Computed values

Q: What does rev-vdW-DF2 give for Bi₂Be₃Cl₁₂ [#38]?
A: The net magnetic moment μ is 0.00 Bohr magnetons per atom.

Task: estimate the r2SCAN+U result for Fr₂Li₂CoO₄ [#2].
Answer: net magnetic moment μ 0.00 Bohr magnetons per atom

Q: What does DFT (r2SCAN) give for Ti₁₅Sn₄WO₄₀ [#2] (remark: the magnetic order is undecided)?
A: The net magnetic moment μ is 0.03 Bohr magnetons per atom.

Q: What does DFT (r2SCAN) give for MnPd2Pt8 [C2/m]?
A: The net magnetic moment μ is 0.00 Bohr magnetons per atom.

Q: What does r2SCAN+D4 give for AsP [#62]?
A: The net magnetic moment μ is 0.00 Bohr magnetons per atom.

Task: estimate the hybrid DFT (HSE06) result for Ga2SiS [I-42d].
Answer: net magnetic moment μ 0.00 Bohr magnetons per atom

Q: What does DFT (PBEsol) give for Ti4Ta2PbC4Sb3 [P-3m1]?
A: The net magnetic moment μ is 0.00 Bohr magnetons per atom.

Task: estimate the r2SCAN+rVV10 result for Sr₄Ni [#64].
Answer: net magnetic moment μ 0.00 Bohr magnetons per atom